Simulation summary

Within r²SCAN, orthorhombic PtPd<sub>2</sub>RhFe<sub>2</sub> [Pmc2<sub>1</sub>, orthorhombic] is found to have a DOS(E<sub>F</sub>) of 0.48 per eV per atom.
A vacancy on the zinc sublattice in tetragonal ZnLaPO [P4/nmm, tetragonal] was studied in r2SCAN with HSE06 band edges (remark: further charges may be stable), where its transition level ε(+2/0) measured from the VBM equals 0.07 eV, its transition level ε(+2/0) measured down from the CBM equals 1.36 eV, its transition level ε(0/-2) measured from the VBM equals 0.25 eV and its transition level ε(0/-2) measured down from the CBM equals 1.18 eV.
monoclinic Fe<sub>2</sub>BaSe<sub>3</sub> [Pm, monoclinic] was studied in r2SCAN+rVV10, where its electron effective mass for density of states calculations equals 6.1 m_0, its N<sub>C</sub> (300 K) equals 3.8e+20 per cm³, its separation between the lowest conduction band and the next one of the same spin equals 0.01 eV, its hole effective mass m<sub>p</sub>* equals 1.3 m_0, its hole DOS effective mass equals 3.9 m_0 and its valence-band effective DOS at 300 K equals 1.9e+20 per cm³.
Within HSE06, rhombohedral IrAuO<sub>2</sub> [R-3m, rhombohedral] is found to have a theoretical E<sub>gap</sub> of 2.0 eV.
orthorhombic SnSrS<sub>3</sub> [Pnma, orthorhombic] was studied in r²SCAN, where its hull distance equals 4 meV/atom, its cohesive energy equals 4.08 eV per atom, its crystallographic density D<sub>x</sub> equals 4.37 g/cm³ and its heat of formation with spin-orbit effects included equals -1.292 eV per atom.
Within HSE06, monoclinic Ni<sub>3</sub>Fe<sub>4</sub>Pt [C2, monoclinic] (+4.5% uniaxial strain along [100], other dimensions held) is found to have a magnetic moment per atom of 1.9 μB per atom.
LiNbOsAl [F-43m] was studied in r²SCAN, where its absorption cross section per particle volume (C<sub>abs</sub>/V) for a small sphere immersed in water, 400 to 700 nm equals 14 μm²/μm³ and its absorption cross section per particle volume (C<sub>abs</sub>/V) for a small sphere immersed in water, 700 to 1350 nm equals 6.2 μm²/μm³.
Within v2-sregTM, tetragonal Pd<sub>6</sub>ScSb [P4/mmm, tetragonal] (+1.2% biaxial strain in the (100) plane) is found to have a density of electronic states g(E) within roughly 0.2 eV on either side of the Fermi level of 0.357 states/eV per atom.
orthorhombic ZnMg<sub>3</sub>Li [Cmcm, orthorhombic] was studied in r²SCAN, where its intensity reflection coefficient at 450 nm equals 82 %, its intensity reflection coefficient at 550 nm equals 79 %, its intensity reflection coefficient at 633 nm equals 77 % and its intensity reflection coefficient at 650 nm equals 76 %.
the tetragonal MgCa<sub>2</sub>Ba (110) surface [P4mm, tetragonal] (11.6 Å film) was studied in HSE06 (remark: doubtful: it includes the strain energy of another functional's geometry), where its surface formation energy equals 0.4 J/m².
Within r²SCAN, rhombohedral SnIn<sub>3</sub>O<sub>6</sub> [R-3, rhombohedral] is found to have a misfit strain ε on the SrTiO<sub>3</sub>(111) substrate (optimal simple match with symmetry preserved) of 3.9 %.
Within AM05, LaRuCo2 [C2/m] is found to have a magnetic moment per atom of 0.6 μB per atom.
monoclinic germanium phosphide [C2/m, monoclinic] (at 300 K) was studied in r2SCAN+rVV10, where its phonon frequency below which 50% of the heat is carried equals 68 cm⁻¹ and its phonon frequency below which 90% of the heat is carried equals 135 cm⁻¹.
Within r²SCAN, monoclinic Re<sub>2</sub>Th<sub>2</sub>Si<sub>2</sub>C [C2/m, monoclinic] is found to have a volume per atom of 19 Å³/atom.
Within r2SCAN+rVV10, Pt3S [I4/mmm] is found to have a formation energy of 0.0 eV per atom.
orthorhombic GaNi<sub>2</sub>Cu<sub>2</sub>Zr [Imm2, orthorhombic] was studied in HSE06, where its volume per atom equals 13 Å³/atom.